Calculations on CdInGaGeN4 (space group P2_1, #4) with r2SCAN yield a volume of the conventional unit cell (Z = 2) of 211.2 Å³.
Calculations on BaCa2Cu2Ga2 (space group R-3m, #166) with PET-OMat-S (machine-learned potential) yield a volume of the conventional unit cell (hexagonal axes) of 558.4 Å³, a number of atoms in the cell of 21 and a volume per atom of 26.59 Å³.
Calculations on CuMg4O5 (space group I4/mmm, #139) with r2SCAN yield a cell volume of 185.8 Å³ and a number of formula units Z of 2.
With LDA, we obtain for PtCu3Al3 (space group R3m, #160) a volume of the unit cell (hexagonal axes, 21 atoms) of 276.2 Å³.
Calculations on Ti3Ga4 (space group I4/mmm, #139) with r2SCAN yield a conventional cell volume of 223.7 Å³ and a number of atoms in the cell of 14.
With r2SCAN, we obtain for Li4TeS (space group P4/mmm, #123) a unit cell volume (6 atoms) of 114.2 Å³.
Calculations on stannite Cu2CdSnS4 with r2SCAN yield a volume of the conventional unit cell (16 atoms) of 339.3 Å³.
Calculations on Li2BiSbS2Cl4 (space group Amm2) with HSE06+D3 yield a unit-cell volume (20 atoms) of 435.7 Å³ and a volume per atom of 21.78 Å³.
With r2SCAN+rVV10, we obtain for MnCo2As2 (space group P4mm, #99) a cell volume (5 atoms) of 77.20 Å³.
Calculations on Sr4Ca4Si3Ge (space group I4mm, #107) with optPBE-vdW yield a volume of the conventional unit cell (24 atoms) of 753.2 Å³.
With r2SCAN0, we obtain for Be2C (space group Fm-3m, #225) a unit cell volume of 79.80 Å³, a number of atoms in the cell of 12 and a volume per atom of 6.650 Å³.
With PBEsol, we obtain for In5Ga3Sb4As4 (space group R3m) a volume of the conventional unit cell (hexagonal axes) of 1404 Å³ and a number of formula units Z of 3.